DFT results

Task: estimate the r²SCAN result for Ba2In2Sn3 in C2/m.
Answer: volume-specific absorption cross-section σ$_{abs}$/V of a small sphere in H₂O (400–700 nm) 14 μm²/μm³ and volume-specific absorption cross-section σ$_{abs}$/V of a small sphere in H₂O (700–1350 nm) 3.9 μm²/μm³

Task: estimate the r²SCAN result for hexagonal YbPdSn in P-62m.
Answer: volume-specific absorption cross-section σ$_{abs}$/V of a small sphere in H₂O (400–700 nm) 19 μm²/μm³ and volume-specific absorption cross-section σ$_{abs}$/V of a small sphere in H₂O (700–1350 nm) 6.1 μm²/μm³

Q: What does r²SCAN give for orthorhombic Au$_4$Ga$_2$Sn in Cmmm?
A: The volume-specific absorption cross-section σ$_{abs}$/V of a small sphere in H₂O (400–700 nm) is 12 μm²/μm³ and the volume-specific absorption cross-section σ$_{abs}$/V of a small sphere in H₂O (700–1350 nm) is 2.0 μm²/μm³.

Task: estimate the r2SCAN+rVV10 result for monoclinic RbTlSb in C2/m.
Answer: volume-specific absorption cross-section σ$_{abs}$/V of a small sphere in H₂O (400–700 nm) 11 μm²/μm³ and volume-specific absorption cross-section σ$_{abs}$/V of a small sphere in H₂O (700–1350 nm) 3.8 μm²/μm³

Task: estimate the r²SCAN result for tetragonal V$_3$As$_2$ in P4/m.
Answer: volume-specific absorption cross-section σ$_{abs}$/V of a small sphere in H₂O (400–700 nm) 13 μm²/μm³ and volume-specific absorption cross-section σ$_{abs}$/V of a small sphere in H₂O (700–1350 nm) 4.9 μm²/μm³

Q: What does r²SCAN give for monoclinic CaPdSn$_4$ in P2$_1$/m?
A: The volume-specific absorption cross-section σ$_{abs}$/V of a small sphere in H₂O (400–700 nm) is 14 μm²/μm³ and the volume-specific absorption cross-section σ$_{abs}$/V of a small sphere in H₂O (700–1350 nm) is 3.3 μm²/μm³.

Q: What does r²SCAN give for tetragonal TiRuGa in I4mm?
A: The volume-specific absorption cross-section σ$_{abs}$/V of a small sphere in H₂O (400–700 nm) is 7.4 μm²/μm³ and the volume-specific absorption cross-section σ$_{abs}$/V of a small sphere in H₂O (700–1350 nm) is 3.3 μm²/μm³.

Task: estimate the r²SCAN result for tetragonal Ti$_3$In$_2$Al in P4/mmm.
Answer: volume-specific absorption cross-section σ$_{abs}$/V of a small sphere in H₂O (400–700 nm) 16 μm²/μm³ and volume-specific absorption cross-section σ$_{abs}$/V of a small sphere in H₂O (700–1350 nm) 6.1 μm²/μm³